r2SCAN predicts that orthorhombic Na$_{2}$AgAlP$_{2}$ in Ibam, No. 72 has an electron effective mass of 0.20 m_e.

r2SCAN gives SnSi6 in C2/m a volume of 21.7 Å³/atom.

vdW-DF-cx gives monoclinic TlSbSeS in P2$_{1}$/m, No. 11 a density of 6.77 g/cm³ and an energy above competing phases of 20 meV/atom.

r²SCAN+rVV10 shifted to the HSE06 gap gives orthorhombic KLi(NH$_{2}$)$_{2}$ in Pnma, No. 62 a refractive index at 589 nm (along a) of 1.65, a refractive index at 589 nm (along b) of 1.65 and a refractive index at 589 nm (along c) of 1.67.

r²SCAN+rVV10 predicts that defect chalcopyrite zinc indium selenide has an elastic constant (C16) of 0.4 GPa.

r²SCAN + spin-orbit coupling gives orthorhombic CuInSnS$_{4}$ in Imma, No. 74 (remark: The undoped crystal's own electrons and holes change the coefficient by 10 μV/K or more up to 10¹⁸ per cm³ at 600 K and up to 10¹⁹ at 900 K, and the second set's often at heavier doping and lower temperature too. Those values, of which some even have their sign reversed, hang on the gap, and on giving electrons and holes the same relaxation time. r2SCAN usually makes a gap too narrow. HSE06 gives these bands a gap of 1.32 eV) a undoped conductivity over relaxation time (a, 600 K) of 0.013 ×10¹⁸ per Ω m s, a undoped conductivity over relaxation time (a, 900 K) of 0.24 ×10¹⁸ per Ω m s, a undoped conductivity over relaxation time (b, 600 K) of 0.016 ×10¹⁸ per Ω m s, a undoped conductivity over relaxation time (b, 900 K) of 0.27 ×10¹⁸ per Ω m s, a undoped conductivity over relaxation time (c, 600 K) of 0.015 ×10¹⁸ per Ω m s and a undoped conductivity over relaxation time (c, 900 K) of 0.27 ×10¹⁸ per Ω m s.

r²SCAN+rVV10 predicts that tetragonal C$_{2}$HK$_{5}$N$_{4}$ in P4/ncc, No. 130 has a shear modulus of 14.4 GPa, a Young's modulus of 37.2 GPa, a Poisson ratio of 0.29, a density of 2.09 g/cm³, a hydrostatic bulk modulus of 30.1 GPa and a universal anisotropy index of 0.36.

r²SCAN+U predicts that triclinic Na$_{3}$TiP$_{3}$O$_{9}$N in P1, No. 1 has a distance to the next valence band of its spin of 0.00 eV and a distance to the valence top of the other spin of 2.47 eV.

r2SCAN predicts that tetragonal ScZrSb in I4/mmm, No. 139 has a wavelength (dip in reflectance) of 500 nm and a reflectance (dip in reflectance) of 38 %.

r²SCAN+rVV10 predicts that Im-3m W(110) on Fm-3m MgO(100), fit 2 has a shortest distance across of 2.32 Å and an interface dipole of 2.13 eV.

r2SCAN gives orthorhombic AlPu$_{3}$S$_{6}$ in Cmc2$_{1}$, No. 36 a distance to the next valence band of its spin of 0.00 eV.

r2SCAN gives orthorhombic CaYSn$_{2}$ in Pmc2$_{1}$, No. 26 an electrons per atom (filled shells, Y 4d) of 2.1, a band centre from the Fermi level (filled shells, Y 4d) of -1.74 eV, an electrons per atom (filled shells, Sn 5s) of 1.5, a band centre from the Fermi level (filled shells, Sn 5s) of -7.54 eV, an electrons per atom (filled shells, Sn 5p) of 3.2 and a band centre from the Fermi level (filled shells, Sn 5p) of -2.32 eV.

r2SCAN gives hexagonal TiCrP in P$\bar{6}$2m, No. 189 a rms displacement at 298 K (Ti, c) of 0.059 Å, a rms displacement at 298 K (Ti, perpendicular to c) of 0.063 Å, a rms displacement at 298 K (Cr, c) of 0.062 Å, a rms displacement at 298 K (Cr, perpendicular to c) of 0.052 Å, a rms displacement at 298 K (P, c) of 0.057 Å and a rms displacement at 298 K (P, perpendicular to c) of 0.059 Å.

r2SCAN gives monoclinic Cs$_{2}$TlLaF$_{6}$ in P2$_{1}$/c, No. 14 a mean Bader basin volume (Cs) of 37.9 Å³, a mean Bader basin volume (Tl) of 30.3 Å³, a mean Bader basin volume (La) of 19.0 Å³ and a mean Bader basin volume (F) of 18.8 Å³.

rVV10 gives trigonal Sc$_{2}$O$_{2}$Se in P$\bar{3}$m1, No. 164 (-2% uniaxial strain along [0001]) an energy relative to the unstrained cell of 3.335 meV/atom and a uniaxial stress, positive in tension of -3.529 GPa.

vdW-DF-C09 predicts that monoclinic BaP$_{3}$ in P2$_{1}$/c, No. 14 (remark: doubtful) has a hole mass (harmonic mean over directions) of 0.672 m_e.

PET-OMat-S (machine-learned potential) gives tetragonal Ba$_{2}$Zn$_{7}$Al in P$\bar{4}$m2, No. 115 a bulk modulus of 39 GPa.

HSE06 predicts that hexagonal RuGa$_{2}$Al$_{6}$ in P$\bar{6}$2m, No. 189 has a lowest optical phonon at the zone centre (negative if imaginary) of 94.76 cm⁻¹.

r2SCAN gives tetragonal SrAu$_{6}$Ge$_{2}$ in P4/mmm, No. 123 a permittivity at 633 nm (ε1) of -5.3 and a permittivity at 633 nm (ε2) of 19.

SG4 predicts that Cs2TiSe3 in Cmcm (-1% biaxial strain in the (010) plane) has a volume of 33.5 Å³/atom.

r2SCAN predicts that BaMgTe2O7 in Ama2 has a mean on site force constant (Ba) of 87 N/m, a mean on site force constant (Mg) of 179 N/m, a mean on site force constant (Te) of 591 N/m and a mean on site force constant (O) of 220 N/m.

Boltzmann equation in r²SCAN+U gives 2H-YCuO$_{2}$ (temperature: 300) a mean lattice thermal conductivity at 300 K by the Boltzmann equation in r2SCAN+U of 23.37 W/(m K), a lattice thermal conductivity in r2SCAN+U at 300 K in the worst direction of 20.1 W/(m K), a ratio of the best direction's lattice thermal conductivity to the worst's at 300 K by the Boltzmann equation in r2SCAN+U of 1.48, a mean width of the phonons, as a share of their frequency, at 300 K by the Boltzmann equation in r2SCAN+U of 1.55 % and a share of the lattice thermal conductivity that is tunnelling between modes at 300 K by the Boltzmann equation in r2SCAN+U of 0.66 %.

r2SCAN gives tetragonal SrMnRhAs$_{2}$ in I$\bar{4}$m2, No. 119 a shear modulus of 30.0 GPa, a Young's modulus of 78.7 GPa, a Poisson ratio of 0.31, a density of 6.50 g/cm³, a hydrostatic bulk modulus of 67.8 GPa and a universal anisotropy index of 0.57.

r²SCAN with HSE06 band edges gives Ho on Mg's site in MgSn(BO3)2 in R-3 a unpaired electrons outside 4f shells (charge +1) of 0.00, a unpaired electrons outside 4f shells (charge 0) of 1 and a unpaired electrons outside 4f shells (charge -1) of 0.00.